Computed values

* Ba₂Cu₂Sn (C2/c): r²SCAN mean atoms-in-molecules (AIM) charge on Ba 1.13 e, mean atoms-in-molecules (AIM) charge on Cu -0.56 e, mean atoms-in-molecules (AIM) charge on Sn -1.14 e
* ThIrSi₃ (I4mm): PBEsol+SOC resistivity ρa at room temperature 30 μΩ cm, ρc(300 K) 60 μΩ cm
* CaAg₆Cl₈ (P3̄): r2SCAN+rVV10 effective mass of electrons in the (001) plane 0.29 m_e, electron effective mass along c 0.50 m_e
* Ag2HfI6 (R-3), on the lattice of Na2HfI6: GW (G₀W₀@PBEsol) calculated band-gap energy 2.6 eV
* CaSbO₃ (R3): r²SCAN magnetic moment per atom 0.0 μ_B/atom
* LaVO4 (P21/c), holes: r2SCAN+SOC highest power factor normalised by the relaxation time at room temperature 6.3 ×10¹⁰ W/(m K² s), highest power factor normalised by the relaxation time at 600 K 8.0 ×10¹⁰ W/(m K² s), highest power factor normalised by the relaxation time at 900 K 8.6 ×10¹⁰ W/(m K² s)
* Cu₄P₂BrCl (I4̄): MACE-MPA-0 (machine-learned potential) (remark: without LO-TO splitting) highest optical phonon frequency at Γ 284 cm⁻¹
* Ba3MnNb2O9 (P-3m1), (01-12) surface, ending in half a plane of O over BaNbO, from the bulk band edges: r2SCAN+U surface ionisation energy 4.4 eV
* AcAgCr₂O₈ (P3̄m1): r²SCAN electron effective mass for density of states calculations 9.6 m_e, effective density of states in the conduction band at room temperature 7.5e+20 cm^-3, spacing of the two lowest CBs 0.09 eV, mh 5.7 m_e, density-of-states mass md* for holes 13 m_e, effective DOS Nv (T = 300 K) 1.2e+21 cm^-3
* Lu₂Cr₂C₃ (C2/m): r²SCAN Vzz(Lu) -18.6 ×10²¹ V/m², (Vxx − Vyy)/Vzz at the Lu site 0.62, magnitude of the Lu quadrupole coupling constant 1573 MHz, highest NQR transition frequency for Lu 324 MHz, Vzz(Cr) 1.93 ×10²¹ V/m², (Vxx − Vyy)/Vzz at the Cr site 0.87
* amorphous Al2O3, Pb on Al's site: HSE06 (remark: this method failed its lab check; a learned potential made the glass) site-to-site spread (1σ) of the (+1/0) transition level above the valence band maximum 0.50 eV, site-to-site spread (1σ) of the (0/-1) transition level above the valence band maximum 0.53 eV, site-to-site spread (1σ) of the (+1/-1) transition level above the valence band maximum 0.46 eV
* BN (F-43m), S on N's site next to a vacancy of N: r²SCAN (remark: S_N–v_N can rearrange into a lower defect; v_N can rearrange into a lower defect) binding energy of the complex for (S_N-V_N) (q = +2) from S_N (q = +1) + V_N (q = +1) (energy cost of separating the pair) -0.19 eV, binding energy of the complex for (S_N-V_N) (q = +1) from S_N (q = +1) + V_N (q = 0) (energy cost of separating the pair) 1.14 eV
* SiTe (Cm), electrons: r2SCAN+SOC (remark: The undoped crystal's own electrons and holes change the coefficient by 10 μV/K or more up to 10¹⁸ per cm³ at 600 K and up to 10¹⁹ at 900 K, and the second set's often at heavier doping and lower temperature too. Those values hang on the gap, and on giving electrons and holes the same relaxation time. r2SCAN usually makes a gap too narrow. HSE06 gives these bands a gap of 0.92 eV) highest power factor normalised by the relaxation time at room temperature 16 ×10¹⁰ W/(m K² s), highest power factor normalised by the relaxation time at 600 K 41 ×10¹⁰ W/(m K² s), highest power factor normalised by the relaxation time at 900 K 67 ×10¹⁰ W/(m K² s)
* HfVFe4 (F-43m): r²SCAN modulus of rigidity 79.8 GPa, Young's modulus (Y) 203 GPa, Poisson ratio 0.27, density ρ 9.19 g/cm3, B 149 GPa, universal anisotropy 0.42
* Ba₃Mn₂S₇ (I4/mmm), for T = 300 K: r²SCAN median group velocity of heat-carrying phonons along the direction of highest thermal conductivity 1.5 km s⁻¹, median phonon scattering time for heat-carrying modes in the direction of best heat conduction 2.3 ps
* hexagonal La₂O₃, defect pair of a N atom occupying an O lattice site and a Hf atom occupying a La lattice site: HSE06 binding energy of the complex for Fermi energy at mid-gap (energy cost of separating the pair) 0.41 eV